crystal & symmetry & method & remark & net magnetic moment [μB per formula unit] \\
\hline
Hf₃ZrN₄ & Pm3̄m, cubic & DFT-r2SCAN & - & 0.00 \\
Ho₃SnTe₂ & C2/m, monoclinic & optB86b-vdW & 4f moments left out & 0.00 \\
TiV₂O₄ & C2/m, monoclinic & r2SCAN+U & - & 0.00 \\
Cu₂TiSe₃ & C2/m, monoclinic & DFT-r2SCAN & - & 0.00 \\